Crystal & Symmetry & Method & Result \\
\hline
Na$_2$Au & P6/mmm, hexagonal & r2SCAN & cell volume V (3 atoms) 63.24 Å³ \\
Lu$_2$HfSiO$_7$ & Cm, monoclinic & SevenNet-0 (machine-learned potential) & cell volume V (Z = 2) 312.2 Å³ \\
lithium manganate(V) & Pmn2$_1$, orthorhombic & r²SCAN+U & cell volume V (16 atoms) 165.1 Å³ \\
Ta$_2$V$_3$Al & P6$_3$/mmc, hexagonal & PBEsol & cell volume V (Z = 2) 176.8 Å³ \\
Fe$_2$O$_2$(TeO$_3$) & P2$_1$/c, monoclinic & r²SCAN+U & cell volume V (32 atoms) 404.2 Å³ \\
Sr$_4$Ca$_2$SnGeTe$_8$ & C2/m, monoclinic & PBEsol & cell volume V 1061 Å³; number of formula units Z 2 \\
KAgRbIrH6 & F-43m & r2SCAN & cell volume V 549.3 Å³; number of formula units Z 4 \\
chalcopyrite MgSiN2 & I-42d & PET-MAD-S 1.6+D3(BJ) (machine-learned potential) & cell volume V (Z = 4) 167.0 Å³ \\
BaSrF$_2$ClI & Pm, monoclinic & PBE+D3(BJ) & cell volume V (Z = 2) 303.1 Å³ \\
Cs$_2$I$_2$S$_5$O & Cm, monoclinic & r2SCAN & cell volume V 634.0 Å³; number of formula units Z 2 \\
H$_3$Te$_2$ & P1, triclinic & PET-OMAD-S+D3(BJ) (machine-learned potential) & cell volume V (10 atoms) 161.5 Å³ \\
Na & Im-3m & PET-OMat-S (machine-learned potential) & cell volume V 73.87 Å³; number of atoms in the cell 2 \\
ZrGe$_2$O$_6$ & P-31m, trigonal & OFR2 & cell volume V 94.35 Å³; number of atoms in the cell 9; volume per atom 10.48 Å³ \\
ScInS$_2$ & P-3m1, trigonal & SCAN & cell volume V (4 atoms) 92.18 Å³ \\
ordered Sc$_{0.8}$Ga$_{0.2}$N & R-3m, rhombohedral & r2SCAN & cell volume V (hexagonal axes, 30 atoms) 329.1 Å³; volume per atom 10.97 Å³ \\
InScCl$_6$ & C2, monoclinic & rev-vdW-DF2 & cell volume V 417.9 Å³; number of atoms in the cell 16 \\
NbPdSi & Pnma, orthorhombic & PBEsol & cell volume V 177.7 Å³; number of atoms in the cell 12; volume per atom 14.81 Å³ \\
ZrTiMoN$_3$ & P312, trigonal & HISS & cell volume V (12 atoms) 124.9 Å³ \\
MoPt$_2$Si$_2$Ge & Pmc2$_1$, orthorhombic & r2SCAN & cell volume V (Z = 2) 181.8 Å³ \\
KRb₃Pt₂H₄ & P4̄m2 & r2SCAN & cell volume V 260.5 Å³; number of formula units Z 1 \\
PbSe$_3$ & I4/mcm, tetragonal & r²SCAN+rVV10 & cell volume V 878.4 Å³; number of formula units Z 8 \\
Au5Cu & P-62m & PBEsol & cell volume V (Z = 1) 98.88 Å³ \\
Sr$_2$Pd$_2$In$_3$ & C2/m, monoclinic & PET-MAD-S 1.6 (machine-learned potential) & cell volume V (Z = 2) 349.6 Å³ \\
Sn$_2$BiAsSe$_2$S$_3$ & Cm, monoclinic & r2SCAN & cell volume V 491.3 Å³; number of atoms in the cell 18 \\